r²SCAN predicts that Sr5In4Sn (space group P4/mmm) has an average volume per atom of 33.4 Å^3/atom.
rev-vdW-DF2 predicts that Tb3Fe5O12 (space group Ia-3d) has a second-order elastic constant C33 of 251 GPa, a second-order elastic constant C44 of 68.1 GPa and a second-order elastic constant C66 of 68.1 GPa.